Formula & Symmetry & Case & Functional & Remark & Result \\
\hline
ErNiB4 & I4/mmm & - & DFT (r2SCAN) & metallic, and in good metals electrons carry most of the heat & B/G 1.37; longitudinal wave velocity 7.23 km s⁻¹; transverse sound velocity 4.40 km s⁻¹; Debye-averaged speed of sound 4.86 km s⁻¹; T_Debye 675 K; theoretical minimum κL 1.9 W m⁻¹ K⁻¹ \\
TiMnCoGa & Pmmm & - & DFT (r2SCAN) & - & minimum manganese–gallium bond distance d_min 2.57 Å; minimum titanium–cobalt bond distance d_min 2.57 Å \\
MgNb₂S₆ & C2/m & - & MS0 & - & hole effective mass mh* harmonically averaged over directions 1.270 m_e \\
HfTiRuRh & F4̄3m & 99Ru Mössbauer resonance & DFT (r2SCAN) & - & Ru Mössbauer isomer shift with respect to ruthenium metal -0.01 mm/s; ruthenium nuclear quadrupole coupling e²Qq 0.00 mm/s \\
HfTiZnC & R3m & - & DFT (r2SCAN) & metallic, and in good metals electrons carry most of the heat & B/G 2.19; longitudinal wave velocity 4.94 km s⁻¹; transverse sound velocity 2.63 km s⁻¹; Debye-averaged speed of sound 2.94 km s⁻¹; T_Debye 356 K; theoretical minimum κL 0.94 W m⁻¹ K⁻¹ \\
marcasite-type RuN₂ & - & zinc-on-ruthenium substitution, site fraction 1/8 & DFT (r2SCAN) & - & D(E) averaged from about 0.4 eV below to about 0.4 eV above EF 0.357 states/eV per atom \\
Sr₂NiSbN & P4/mmm & - & DFT (r2SCAN) & - & EFG Vzz (N) -3.85 ×10²¹ V/m²; electric field gradient asymmetry η at the nitrogen nucleus 0.00; absolute value of the nuclear quadrupole coupling constant of nitrogen 1.90 MHz; highest zero-field quadrupole resonance frequency of the N nuclei 1.43 MHz \\
Na3Pu4O12 & P-1 & - & DFT (r2SCAN) & - & magnetic moment 0.26 μ_B/atom \\
Ge2SiAs3 & C2/m & O on As's site, site 4i at 0.34 0 0.33 & r²SCAN+rVV10 with HSE06 band edges & - & (+1/0) thermodynamic transition level above the valence band edge 0.17 eV; (+1/0) thermodynamic transition level below the conduction band edge 0.93 eV; (0/-1) thermodynamic transition level above the valence band edge 0.44 eV; (0/-1) thermodynamic transition level below the conduction band edge 0.66 eV \\
LaMnAl₁₁ & C2/m & - & DFT (r2SCAN) & - & elastic shear modulus 47 GPa; elastic modulus 118 GPa \\
a-O₇₁.₄₃Nb₂₈.₅₇ & - & tantalum-on-niobium substitution, site-averaged, EF at the VBM, referenced to bcc Ta and bcc Nb & DFT (r2SCAN) & the same calculation in HSE06 failed its lab check; a learned potential made the glass & ΔEf (charge state +1) -1.00 eV; ΔEf (charge state 0) -0.66 eV; ΔEf (charge state -1) 2.49 eV; ΔEf (charge state -2) 5.66 eV \\
C₁₀H₁₂BrNO₃S & P2₁ & - & r²SCAN+rVV10 shifted to the HSE06 gap & - & refractive index along the b axis at 589 nm 1.64; n(589 nm) at 29° from the a axis 1.73; RI at 589 nm (25° from the c axis) 1.87 \\